formula	space group	method	remark	result
MnAlSi	F222	DFT (PBE)	-	net moment 0.00 μB/formula unit
Cr2NbV3(PO4)6	P1	r2SCAN+U	-	net moment per formula unit 2.00 μB
Ag2ScRuO5	C2/m	r2SCAN meta-GGA	-	magnetic moment 1.00 μB/formula unit
EuZr6WO16	P1	PBE0	the magnetic order is undecided	total spin moment 7.00 μB/formula unit
Li2MgCdSb2	P-4m2	HSE06 hybrid DFT	-	total magnetic moment per formula unit 0.00 μB
Rb2MgSiSe4	I-42m	r2SCAN+rVV10	-	net magnetic moment per f.u. 0.00 μB
Sm2Fe4Co13	R3m	r2SCAN meta-GGA	4f moments left out	total magnetic moment 32.14 μB per formula unit
K2PtZnO	I4mm	r2SCAN meta-GGA	-	total spin moment 0.00 μB/formula unit
W2Mo4Co3Ru	Amm2	HSE06 hybrid DFT	another spin order may be lower	net moment per formula unit 5.12 μB
MnFe4Co3	Pmm2	HSE06 hybrid DFT	doubtful: it relaxed to a cell whose proportions differ from the given one's by over 8%; another spin order may be lower	total magnetic moment 20.84 μB per formula unit
CuTa2F12	P-1	r2SCAN+rVV10	-	total magnetic moment 1.00 μB/formula unit
TaMoN	P4/nmm	r2SCAN meta-GGA	-	total magnetic moment 0.00 μB per formula unit